Computed values

1. HfNi<sub>6</sub>Sc<sub>5</sub> (#71): DFT (r2SCAN) elastic constant C<sub>44</sub> 51.0 GPa, elastic constant C<sub>55</sub> 48.7 GPa, elastic constant C<sub>66</sub> 50.2 GPa
2. K<sub>4</sub>O<sub>12</sub>SrU<sub>3</sub> (#229): DFT (r2SCAN) elastic constant C<sub>11</sub> 222 GPa, elastic constant C<sub>12</sub> 45.0 GPa, elastic constant C<sub>44</sub> 31.8 GPa
3. Al<sub>2</sub>LaPt<sub>5</sub> (#71): DFT (r2SCAN) elastic constant C<sub>44</sub> 53.1 GPa, elastic constant C<sub>55</sub> 94.1 GPa, elastic constant C<sub>66</sub> 50.9 GPa
4. AsLaRh (#194): DFT (r2SCAN) elastic constant C<sub>11</sub> 174 GPa, elastic constant C<sub>12</sub> 140 GPa, elastic constant C<sub>13</sub> 66.0 GPa, elastic constant C<sub>33</sub> 133 GPa, elastic constant C<sub>44</sub> 30.1 GPa
5. Ni<sub>2</sub>Sb<sub>4</sub>Sr<sub>3</sub> (#12): r²SCAN+rVV10 elastic constant C<sub>44</sub> 32.1 GPa, elastic constant C<sub>55</sub> 33.6 GPa, elastic constant C<sub>66</sub> 25.2 GPa, elastic constant C<sub>15</sub> -11.4 GPa, elastic constant C<sub>25</sub> -8.7 GPa, elastic constant C<sub>35</sub> -12.2 GPa
6. F<sub>8</sub>MoSn<sub>2</sub> (#2): r²SCAN+U+rVV10 elastic constant C<sub>24</sub> -2.1 GPa, elastic constant C<sub>25</sub> 4.9 GPa, elastic constant C<sub>26</sub> -4.3 GPa, elastic constant C<sub>34</sub> -12.0 GPa, elastic constant C<sub>35</sub> 3.4 GPa, elastic constant C<sub>36</sub> -7.2 GPa
7. NiPdPt<sub>4</sub> (#123): DFT (r2SCAN) elastic constant C<sub>11</sub> 396 GPa, elastic constant C<sub>12</sub> 146 GPa, elastic constant C<sub>13</sub> 199 GPa, elastic constant C<sub>33</sub> 303 GPa, elastic constant C<sub>44</sub> 92.5 GPa, elastic constant C<sub>66</sub> 56.9 GPa
8. As<sub>2</sub>La<sub>6</sub>P<sub>3</sub>S (#12): r²SCAN+rVV10 elastic constant C<sub>11</sub> 171 GPa, elastic constant C<sub>12</sub> 29.2 GPa, elastic constant C<sub>13</sub> 33.3 GPa, elastic constant C<sub>22</sub> 137 GPa, elastic constant C<sub>23</sub> 67.2 GPa, elastic constant C<sub>33</sub> 131 GPa